cubic Pd3Sn(100) on top of tetragonal tin(IV) fluoride (001) was studied in r2SCAN+rVV10 (remark: this method failed a lab check: work of separation), where its ideal work of separation equals 0.60 J m-2.

cubic gold(111) on top of orthorhombic barium bromide (100) was studied in r2SCAN+rVV10 (remark: this method failed a lab check: work of separation), where its ideal work of separation equals 0.457 J m-2.

Within r2SCAN+rVV10, tetragonal strontium molybdate (101) on top of rhombohedral molybdenum disulfide (0001) is found to have an ideal work of separation of 0.32 J m-2, a shortest nearest-neighbor distance across the interface of 2.81 Å and a dipole potential step across the interface of -0.31 eV.

Within r2SCAN+rVV10, tetragonal zirconium silicate (100) on top of tetragonal Cu2CdSnTe4(101) is found to have an ideal work of separation of 0.49 J m-2, a shortest nearest-neighbor distance across the interface of 2.23 Å and a dipole potential step across the interface of -0.16 eV.

hexagonal tungsten diboride (10-12) on top of cubic gold(100), fit 3 was studied in r2SCAN+rVV10, where its ideal work of separation equals 3.08 J m-2, its shortest nearest-neighbor distance across the interface equals 2.19 Å and its contact potential V_c equals -0.401 eV.

Within r2SCAN+rVV10, monoclinic Ni3Sn4(001) on top of trigonal Ni2In3(0001) is found to have an ideal work of separation of 1.79 J m-2, a shortest nearest-neighbor distance across the interface of 2.42 Å and a contact potential V_c of 0.07 eV.

Within r2SCAN+rVV10, cubic scandium arsenide (100) on top of rhombohedral bismuth(0001) is found to have an ideal work of separation of 0.568 J m-2, a shortest nearest-neighbor distance across the interface of 3.12 Å and a contact potential V_c of 0.197 eV.

Pbam Ca2SnO4(010) on R3m MoS2(0001) was studied in r2SCAN+rVV10, where its ideal work of separation equals 0.60 J m-2, its shortest nearest-neighbor distance across the interface equals 3.07 Å and its dipole potential step across the interface equals -0.82 eV.

Fd-3m Ti2C(111) on P-3m1 HfS2(0001) was studied in r2SCAN+rVV10 (remark: this method failed a lab check: work of separation), where its ideal work of separation equals 2.66 J m-2.

Within r2SCAN+rVV10, orthorhombic potassium cuprate(III) (110) on top of cubic gallium arsenide (110) is found to have an ideal work of separation of 0.446 J m-2, a shortest nearest-neighbor distance across the interface of 1.95 Å and a dipole potential step across the interface of -1.73 eV.

hexagonal Nb2AlC(10-10) on top of triclinic Fe3Al2Si3(001) was studied in r2SCAN+rVV10 (remark: this method failed a lab check: work of separation), where its ideal work of separation equals 3.45 J m-2.

cubic magnesium oxide (100) on top of cubic hafnium oxide (111) was studied in r2SCAN+rVV10, where its ideal work of separation equals 1.11 J m-2, its shortest nearest-neighbor distance across the interface equals 2.01 Å and its dipole potential step across the interface equals -1.15 eV.

Within r2SCAN+rVV10, Fm-3m Ag(110) on Ia-3 In2O3(110) (remark: this method failed a lab check: work of separation) is found to have an ideal work of separation of 1.32 J m-2.

I4/mmm Hf3Te2(001) on P-3c1 Mg4Nb2O9(0001) was studied in r2SCAN+rVV10 (remark: this method failed a lab check: work of separation), where its ideal work of separation equals 0.405 J m-2.

cubic LaNi2(100) on top of cubic argon(100) was studied in r2SCAN+rVV10 (remark: this method failed a lab check: work of separation), where its ideal work of separation equals 0.136 J m-2.

Within r2SCAN+rVV10, P63/mmc Co(0001) on F-43m NiMnSb(111) is found to have an ideal work of separation of 3.51 J m-2, a shortest nearest-neighbor distance across the interface of 2.45 Å and a contact potential V_c of 1.40 eV.

C2/m TaSb2(10-1) on Pm-3m ZrIr3(111) was studied in r2SCAN+rVV10, where its ideal work of separation equals 2.54 J m-2, its shortest nearest-neighbor distance across the interface equals 2.53 Å and its contact potential V_c equals 0.0825 eV.

Within r2SCAN+rVV10, Pm-3m TiTc(100) on P63/mmc BaAgP(10-10) (remark: this method failed a lab check: work of separation) is found to have an ideal work of separation of 1.96 J m-2.

Within r2SCAN+rVV10, cubic potassium iodide (100) on top of orthorhombic ScAlN2(010) [wurtzite (10-10)] is found to have an ideal work of separation of 0.878 J m-2, a shortest nearest-neighbor distance across the interface of 2.79 Å and a dipole potential step across the interface of -0.366 eV.

Within r2SCAN+rVV10, cubic platinum(100) on top of tetragonal tin monoxide (001) (remark: this method failed a lab check: work of separation) is found to have an ideal work of separation of 2.86 J m-2.

orthorhombic Bi2TeO5(100) on top of cubic zinc selenide (110) was studied in r2SCAN+rVV10, where its ideal work of separation equals 0.38 J m-2, its shortest nearest-neighbor distance across the interface equals 2.06 Å and its dipole potential step across the interface equals -1.00 eV.

cubic copper(110) on top of hexagonal Pt2Ge(10-10) was studied in r2SCAN+rVV10, where its ideal work of separation equals 3.18 J m-2, its shortest nearest-neighbor distance across the interface equals 2.29 Å and its contact potential V_c equals -0.548 eV.

monoclinic Ta2Se3(10-1) on top of tetragonal bismuth oxyselenide (103) was studied in r2SCAN+rVV10 (remark: this method failed a lab check: work of separation), where its ideal work of separation equals 0.561 J m-2.

monoclinic PbTi3O7(001) on top of hexagonal Al5C3N(0001) was studied in r2SCAN+rVV10, where its ideal work of separation equals 0.94 J m-2, its shortest nearest-neighbor distance across the interface equals 1.84 Å and its dipole potential step across the interface equals 0.79 eV.